Computed values

Ti<sub>3</sub>C<sub>2</sub>Ge (P6<sub>3</sub>/mmc, no. 194) / DFT-PBEsol / cell volume: 144.0 Å³ / number of formula units Z: 2
Pt<sub>3</sub>Au<sub>5</sub> (R-3m, no. 166) / HISS / cell volume (hexagonal axes, 24 atoms): 395.4 Å³ / volume per atom: 16.47 Å³
Mn3AgAs (P-4m2) / DFT-PBEsol / cell volume: 92.48 Å³ / number of atoms in the cell: 5
NbZrB<sub>2</sub> (Amm2, no. 38) / MACE-MPA-0 (machine-learned potential) / cell volume (8 atoms): 99.51 Å³ / volume per atom: 12.44 Å³
elemental tin (Pm-3m, no. 221) / MACE-MPA-0 (machine-learned potential) / cell volume (1 atom): 29.20 Å³ / volume per atom: 29.20 Å³
CrB<sub>3</sub>S<sub>6</sub> (R-3, no. 148) / DFT-r2SCAN / cell volume (hexagonal axes, Z = 6): 1214 Å³ / volume per atom: 20.23 Å³
Ta<sub>3</sub>V<sub>7</sub>Ge<sub>6</sub> (P-62m, no. 189) / DFT-PBEsol / cell volume (Z = 1): 230.0 Å³ / volume per atom: 14.38 Å³
WMoSSe<sub>3</sub> (P3m1, no. 156) / r2SCAN+D3(BJ) / cell volume (6 atoms): 118.8 Å³ / volume per atom: 19.80 Å³
SrCaGe<sub>2</sub>O<sub>6</sub> (Pmn2<sub>1</sub>, no. 31) / r2SCANh / cell volume: 212.0 Å³ / number of atoms in the cell: 20
hexagonal antiperovskite Ba<sub>3</sub>NBi / DFT-PBE / cell volume: 355.1 Å³ / number of formula units Z: 2
TiNb<sub>6</sub>N<sub>7</sub> (R-3m, no. 166) / DFT-PBEsol / cell volume (hexagonal axes, 42 atoms): 433.7 Å³
CuHgO2 (P21/c) / r2SCAN+U / cell volume: 103.9 Å³ / number of formula units Z: 2